Simulation summary

We ran r2SCAN meta-GGA on Y2ScPt4Ga3 [P-4m2] and found that its D(E$_F$) with spin-orbit interaction is 0.55 per eV per atom.

We ran r2SCAN meta-GGA on BaIrTi [P4/nmm, #129] and found that its D(E$_F$) with spin-orbit interaction is 1.26 per eV per atom.